## 3R-ZrCl2 (R3m)
PBE+D3(BJ) results
conventional cell volume (hexagonal axes): 188.1 Å³
number of formula units Z: 3

## CdP$_{2}$SnS$_{6}$ (R3)
rev-vdW-DF2 results
conventional cell volume (hexagonal axes, Z = 3): 691.9 Å³

## ZrMnAuIn (P4mm)
MACE-MPA-0 (machine-learned potential) results
conventional cell volume: 74.81 Å³
number of formula units Z: 1

## Rb$_{4}$CsH$_{5}$ (R$\bar{3}$m)
r2SCAN results
conventional cell volume (hexagonal axes): 842.2 Å³
number of formula units Z: 3
volume per atom: 28.07 Å³